Calculated properties

r²SCAN+U predicts that Ag2MnTeO6 (R3) has a mean atomic volume of 12.8 Å^3/atom.

r²SCAN gives KSrF4 (I41/amd) an Im ε_inter at ħω = 3 eV of 0.00 and an Im ε_inter at ħω = 5 eV of 0.00.